Ba2ZnP2 (Ibam) by r²SCAN+rVV10 -> lattice thermal conductivity along the a axis at room temperature from the Boltzmann transport equation with r2SCAN 2.20 W/(m·K), b-axis κ_l at room temperature obtained by solving the BTE with the r²SCAN functional 1.72 W/(m·K), lattice contribution to the c-axis thermal conductivity at room temperature from Boltzmann transport theory at the r2SCAN level 2.62 W/(m·K), Λ at κ_cum/κ_L = 0.5 (r2SCAN phonon BTE, 300 K) 37.2 nm, κ_L (avg., isotopically pure, 300 K, r2SCAN-BTE) 2.19 W/(m·K), proportion of heat-carrying phonon scattering due to four-phonon interactions in an r2SCAN BTE calculation at room temperature 6.0 %
LiCaAlN2 (P21/c) by DFT (r2SCAN) -> lattice thermal conductivity along the a axis at room temperature from the Boltzmann transport equation with r2SCAN 9.27 W/(m·K), b-axis κ_l at room temperature obtained by solving the BTE with the r²SCAN functional 10.01 W/(m·K), lattice contribution to the c-axis thermal conductivity at room temperature from Boltzmann transport theory at the r2SCAN level 10.47 W/(m·K), Λ at κ_cum/κ_L = 0.5 (r2SCAN phonon BTE, 300 K) 55.0 nm, κ_L (avg., isotopically pure, 300 K, r2SCAN-BTE) 10.05 W/(m·K), proportion of heat-carrying phonon scattering due to four-phonon interactions in an r2SCAN BTE calculation at room temperature 7.0 %
MgCdTe2 (R3m) by DFT (r2SCAN) -> lattice thermal conductivity along the a axis at room temperature from the Boltzmann transport equation with r2SCAN 6.79 W/(m·K), b-axis κ_l at room temperature obtained by solving the BTE with the r²SCAN functional 6.79 W/(m·K), lattice contribution to the c-axis thermal conductivity at room temperature from Boltzmann transport theory at the r2SCAN level 5.67 W/(m·K), Λ at κ_cum/κ_L = 0.5 (r2SCAN phonon BTE, 300 K) 108.0 nm, κ_L (avg., isotopically pure, 300 K, r2SCAN-BTE) 6.57 W/(m·K), proportion of heat-carrying phonon scattering due to four-phonon interactions in an r2SCAN BTE calculation at room temperature 22.0 %
LiCuIn2Te4 (I-4) by r²SCAN+rVV10 -> lattice thermal conductivity along the a axis at room temperature from the Boltzmann transport equation with r2SCAN 5.45 W/(m·K), b-axis κ_l at room temperature obtained by solving the BTE with the r²SCAN functional 5.45 W/(m·K), lattice contribution to the c-axis thermal conductivity at room temperature from Boltzmann transport theory at the r2SCAN level 5.47 W/(m·K), Λ at κ_cum/κ_L = 0.5 (r2SCAN phonon BTE, 300 K) 145.9 nm, κ_L (avg., isotopically pure, 300 K, r2SCAN-BTE) 5.53 W/(m·K), 4-phonon to total scattering rate ratio τ_4ph⁻¹/τ_tot⁻¹ for heat-carrying modes at room temperature (r2SCAN with dispersion correction) 21.6 %